{"compound": "Ge2TeSe", "space_group": "Pm", "method": "Meep, on r2SCAN+rVV10", "wire-grid PER at 248 nm [dB]": 21.9, "transmission of the wire grid at 248 nm [%]": 48}